Calculations on Mn$_2$N in #12 with DFT (r2SCAN) yield a largest sphere-integrated spin magnetic moment of 3.14 μB. Experimentally, Mn2N (orthorhombic, Pbcn) has an ordered moment of 1.6 μB (for Mn, 120 K).
Calculations on BaCr(PO$_4$)$_2$ in #12 (at 300 K) with r²SCAN+U yield a median speed of heat-carrying phonons along the lowest-κ direction of 1.9 km s⁻¹ and a median τ of heat-carrying phonons along the direction of lowest κ of 8.5 ps.
Calculations on antisite Ba on the Mg sublattice in Ba$_2$MgBi$_2$ in #36 (in the growth that favours it most) with r²SCAN+rVV10 with HSE06 band edges yield a formation energy in the 0 charge state with the Fermi level at the valence band maximum of 1.09 eV.
Calculations on Fd-3m Ge(110) on Fm-3m Ba2MgWO6(110), fit 2 with r²SCAN+rVV10 with HSE06 band edges yield a hole barrier from the film into the substrate of 4.13 eV and an electron barrier from the substrate into the film of 0.510 eV.
Calculations on LaSbTe$_3$ in #160 with optB86b-vdW yield a magnetic moment of 0.00 μB per atom.
With DFT (r2SCAN), we obtain for Y$_2$NiAg in #11 a volume-normalised absorption cross-section of a small spherical particle in water over 400–700 nm of 22 μm²/μm³ and a volume-normalised absorption cross-section of a small spherical particle in water over 700–1350 nm of 6.4 μm²/μm³.
With DFT (r2SCAN), we obtain for Y$_2$PdZn in #123 an average Bader volume per Y atom of 16.5 Å^3, an average Bader volume per Pd atom of 29.4 Å^3 and an average Bader volume per Zn atom of 25.4 Å^3.
With r²SCAN+rVV10, we obtain for KHgOCl in #51 a heat of formation of -1.28 eV per atom.
With hybrid DFT (HSE06), we obtain for a F substitutional on O in Nb$_2$O$_5$ glass (mean over sites) (remark: this method failed its lab check; a learned potential made the glass; the carrier often lies away from the defect) a charge-state transition level (+1/−1) referenced to the VBM of 3.92 eV and a charge-state transition level (+1/−1) under the CBM of 0.39 eV.
With DFT (r2SCAN), we obtain for Ti4Pd15Au in P4/mmm an electronic density of states N(E$_F$) with SO coupling of 0.29 per eV per atom.
With DFT (r2SCAN), we obtain for Y$_4$AlGe$_4$ in #12 a spectral position of the reflectivity minimum of 420 nm and a reflectivity at the dip wavelength of 45 %.
Calculations on a pair made of a C substitutional on B and a Mg substitutional on B in hexagonal BN with hybrid DFT (HSE06) (remark: C_B–Mg_B(-2) has rearranged away from the named sites) yield a pair binding energy (energy cost of separating the pair) for (C$_\text{B}$-Mg$_\text{B}$)′′ formed from C$_\text{B}$′ + Mg$_\text{B}$′ of 0.98 eV.